First-principles data

Crystal; Symmetry; Method; Result
C24H36N2O6S2; P-1, No. 2; HSE06; "calculated smallest direct gap 2.95 eV; calculated fundamental gap including spin–orbit effects 2.94 eV"
TlCuPSe3; P21/c, No. 14; r²SCAN; "calculated smallest direct gap 2.03 eV; calculated fundamental gap including spin–orbit effects 1.64 eV"
SrSeO4; I41/a, No. 88; HSE06; "calculated smallest direct gap 5.95 eV; calculated fundamental gap including spin–orbit effects 5.87 eV"
LaFeWO6; Pc; HSE06; "calculated smallest direct gap 3.28 eV; calculated fundamental gap including spin–orbit effects 3.21 eV"
Sr2BiCu3O6; P4/mmm, No. 123; HSE06; "calculated smallest direct gap 2.58 eV; calculated fundamental gap including spin–orbit effects 2.26 eV"
Cs2PtP2; Cmcm, No. 63; HSE06; "calculated smallest direct gap 1.71 eV; calculated fundamental gap including spin–orbit effects 1.46 eV; calculated lowest direct energy gap with spin–orbit effects 1.67 eV"
C14H32Gd2O28; P-1; HSE06; calculated smallest direct gap 5.74 eV
calcite-type LuBO3; -; HSE06; "calculated smallest direct gap 7.35 eV; calculated fundamental gap including spin–orbit effects 6.98 eV"